compound; symmetry; case; method; result
rhombohedral perovskite AlBiO₃; -; Si atom occupying an Al lattice site; HSE06; "(+/0) level relative to the valence band maximum 4.14 eV; donor ionization energy (+/0) 0.00 eV"
LiPaZrS4; Imma; -; r2SCAN; heat of formation -1.79 eV atom⁻¹